Within DFT-r2SCAN, NbPd3 (P63/mmc) is found to have a volume of the unit cell (Z = 2) of 122.4 Å³.
Y2PdGe (No. 38) was studied in DFT-r2SCAN, where its volume of the unit cell (8 atoms) equals 182.9 Å³.
GaIn2N3 (No. 44) was studied in DFT-r2SCAN, where its volume of the unit cell equals 169.5 Å³ and its number of formula units Z equals 2.
Within DFT-r2SCAN, monoclinic wolframite-type CuWO4 (No. 13) is found to have a volume of the unit cell (12 atoms) of 130.3 Å³ and a volume per atom of 10.86 Å³.
LiCu7O4 (C2/m) was studied in DFT-r2SCAN, where its volume of the unit cell equals 305.2 Å³, its number of atoms in the cell equals 24 and its volume per atom equals 12.72 Å³.
Sr2Ru4Si3Ge (No. 38) was studied in r2SCAN-L, where its volume of the unit cell equals 373.9 Å³ and its number of formula units Z equals 2.
Within PBE+D3(BJ), Al2PbGeI2 (No. 156) is found to have a volume of the unit cell (6 atoms) of 167.0 Å³.
Within PET-MAD-S 1.6 (machine-learned potential), La4Li4SiGe3 (C2) is found to have a volume of the unit cell (24 atoms) of 559.7 Å³.
Within r2SCAN+rVV10, PmP2O6Br (No. 57) is found to have a volume of the unit cell of 589.2 Å³ and a number of atoms in the cell of 40.
Within HSEsol, antiperovskite Gd3AlC is found to have a volume of the unit cell (Z = 1) of 118.7 Å³.
Within PET-OMat-S (machine-learned potential), In2GaAs3 (No. 156) is found to have a volume of the unit cell (Z = 1) of 166.5 Å³.
Hf5Ir2Cu3AlSn4 (No. 5) was studied in DFT-r2SCAN, where its volume of the unit cell (30 atoms) equals 597.0 Å³.
In2Pt (I4/mcm) was studied in SevenNet-0 (machine-learned potential), where its volume of the unit cell equals 257.5 Å³ and its number of formula units Z equals 4.
CeRu2BP (No. 63) was studied in MACE-MPA-0 (machine-learned potential), where its volume of the unit cell equals 310.6 Å³ and its number of atoms in the cell equals 20.
Within AM05, RuPdO2 (No. 166) is found to have a volume of the unit cell (hexagonal axes, 12 atoms) of 133.3 Å³.
ZnInGe (No. 2) was studied in DFT-PBEsol, where its volume of the unit cell equals 117.7 Å³ and its number of atoms in the cell equals 6.